With PET-MAD-S 1.6+D3(BJ) (machine-learned potential), we obtain for Ga3Al4As7 [R3m, rhombohedral] a lowest optical phonon at the zone centre (negative if imaginary) of 35.67 cm⁻¹, a mean lattice thermal conductivity at 300 K of 34.75 W/(m K), a lattice thermal conductivity across the c axis at 300 K of 39.51 W/(m K), a lattice thermal conductivity along the c axis at 300 K of 25.23 W/(m K) and a mean lattice thermal conductivity at 300 K with a single isotope of each element of 35.16 W/(m K). Calculations on ScPtPd2 [P4/mmm, tetragonal] (at p = 15 GPa) with PBEsol yield a lowest optical phonon at the zone centre (negative if imaginary) of 150.4 cm⁻¹. With HSE06, we obtain for MgCd2ZnSO3 [Pm, monoclinic] (+0.8% uniaxial deformation along [010]) a lowest optical phonon at the zone centre (negative if imaginary) of 67.21 cm⁻¹. With r2SCAN, we obtain for Fe5NiGa2 [I4/mmm, tetragonal] (-3% (100) biaxial strain) a lowest optical phonon at the zone centre (negative if imaginary) of 107.9 cm⁻¹. With SevenNet-l3i5+D3(BJ) (machine-learned potential), we obtain for K3RbBeAs2 [R3m, rhombohedral] a lowest optical phonon at the zone centre (negative if imaginary) of 44.16 cm⁻¹. Calculations on CsRbTe [F-43m, cubic] with WC yield a lowest optical phonon at the zone centre (negative if imaginary) of 64.32 cm⁻¹. Calculations on PbO [Pnma] (-2% biaxial strain in the (100) plane) with rVV10 yield a lowest optical phonon at the zone centre (negative if imaginary) of 12.87 cm⁻¹. With r2SCAN, we obtain for Ta5V [Cmmm, orthorhombic] (+2.25% biaxial strain in (010), no Poisson relaxation) a lowest optical phonon at the zone centre (negative if imaginary) of 74.50 cm⁻¹. With r2SCAN, we obtain for ordered Mg0.25Hg0.75S0.75Te0.25 [Pmn21, orthorhombic] a lowest optical phonon at the zone centre (negative if imaginary) of 18.37 cm⁻¹. With rVV10, we obtain for HgSnSe [Cmme, orthorhombic] (+1% (001) biaxial strain) a lowest optical phonon at the zone centre (negative if imaginary) of -54.39 cm⁻¹. Calculations on Ba4PBiO [I4mm, tetragonal] with PBEsol yield a lowest optical phonon at the zone centre (negative if imaginary) of 25.19 cm⁻¹. With r2SCAN, we obtain for SrAg4P2 [R-3m, rhombohedral] a lowest optical phonon at the zone centre (negative if imaginary) of 36.89 cm⁻¹. Calculations on Al2GeSi [Cm] with PBEsol yield a lowest optical phonon at the zone centre (negative if imaginary) of 19.99 cm⁻¹. Calculations on Ba2AgAuO4 [C2/m, monoclinic] (sheared by +2.25% between the [100] and [001] axes) with r2SCAN yield a lowest optical phonon at the zone centre (negative if imaginary) of 41.37 cm⁻¹. With PBEsol, we obtain for cadmium sulfide [P42/mnm, tetragonal] (-3.6% uniaxial deformation along [110]) a lowest optical phonon at the zone centre (negative if imaginary) of 11.87 cm⁻¹. With PBEsol, we obtain for ordered WIn0.5Ga0.5O4 [Imm2, orthorhombic] (at p = 4.5 GPa) a lowest optical phonon at the zone centre (negative if imaginary) of 82.90 cm⁻¹.